First-principles data

| crystal | space group | system | method | remark | result |
|---|---|---|---|---|---|
| wolframite-type gallium tantalate(010) slab | P2/c, No. 13 | 11.2 Å film | DFT-PBEsol | - | surface energy 1.36 J/m² |
| LiCu2TaSe4 | P-42m, No. 111 | - | r2SCAN+rVV10 shifted to the HSE06 gap | - | refractive index at long wavelengths 2.44; electronic permittivity 5.93; refractive index at 589 nm 2.62; birefringence at long wavelengths 0.189; birefringence at 589 nm 0.249; onset of direct absorption at 1 per μm 3.03 eV |
| ordered Mg0.25Hg0.75Te | P-43m, No. 215 | Mg on the Hg site, in the growth that favours it most | r2SCAN+rVV10 with HSE06 band edges | - | formation energy with Fermi level at valence band top (charge 0) 0.03 eV |
| TbOCl | P4/nmm | electrons | hybrid DFT (HSE06) | - | Seebeck coefficient at 600 K (doping 1e+18 per cm³) -500 μV/K; Seebeck coefficient at 600 K (doping 1e+19 per cm³) -304 μV/K; Seebeck coefficient at 600 K (doping 1e+20 per cm³) -139 μV/K; Seebeck coefficient at 600 K (doping 1e+21 per cm³) -110 μV/K |
| Ge2SiAs3 | C2/m, No. 12 | vacant Ge site, site 4i at 0.26 0 0.7 | r2SCAN+rVV10 with HSE06 band edges | further charges may be stable | unpaired electrons (charge -1) 1 |
| Sr2IrPtSi2 | P-4m2, No. 115 | +1.8% shear strain between [100] and [001] | DFT-PBEsol | - | density of states within about 0.2 eV of the Fermi level 0.326 states/eV per atom; energy relative to the unstrained cell 0.740 meV/atom; shear stress 0.566 GPa |
| Ag5Ga2Sn | Immm, No. 71 | - | DFT (r2SCAN) | - | nearest neighbours (Ag–Ga) 2.67 Å; nearest neighbours (Sn–Sn) 3.05 Å |
| chromium dioxide | C2/m, No. 12 | - | hybrid DFT (HSE06) | - | sizes of the largest moments within atomic spheres (Cr) 1.86 μB; sizes of the largest moments within atomic spheres (O) 0.11 μB |
| Tl3Sc3PaS8 | R-3m, No. 166 | at 300 K | r2SCAN+rVV10 | - | frequency below which heat is carried in 100 nm grains (50%) 70 cm-1; frequency below which heat is carried in 100 nm grains (90%) 249 cm-1 |
| P21/c XeF4(10-2) on I-42d CuGaSe2(110) | - | - | r2SCAN+rVV10 | - | work of separation 1.15 J/m²; shortest distance across 1.77 Å; interface dipole 2.39 eV |
| ScMo2O7F | P2/c | - | DFT (r2SCAN) | - | elastic constant (C11) 185 GPa; elastic constant (C12) 50.7 GPa; elastic constant (C13) 44.7 GPa; elastic constant (C22) 218 GPa; elastic constant (C23) 105 GPa; elastic constant (C33) 252 GPa |
| Ba3Mg2 | P4/mmm, No. 123 | - | DFT (r2SCAN) | - | plasma frequency 2.78 eV; rms Fermi velocity 4.04 ×10⁵ m/s; resistivity times mean free path 27.4 ×10⁻¹⁶ Ω m²; lowest plasma frequency 1.96 eV; highest plasma frequency 3.12 eV; resistivity times mean free path along best axis 21.4 ×10⁻¹⁶ Ω m² |
| V2WMo5 | I4/mmm | - | DFT (r2SCAN) | - | permittivity at 633 nm (ε1) -2.4; permittivity at 633 nm (ε2) 27 |
| Ba3Y2Cu2PtO10 | C2/m | - | DFT (r2SCAN) | - | rms displacement at 298 K (Cu, a) 0.070 Å; rms displacement at 298 K (Cu, b) 0.070 Å; rms displacement at 298 K (Cu, c) 0.072 Å; rms displacement at 298 K (Pt, a) 0.056 Å; rms displacement at 298 K (Pt, b) 0.060 Å; rms displacement at 298 K (Pt, c) 0.053 Å |
| GdYS3 | Pnma, No. 62 | - | hybrid DFT (HSE06) | - | computed least direct gap 1.60 eV |
| SbSeCl | P2_1/m, No. 11 | - | rVV10 | - | volume 28.9 Å³ per atom |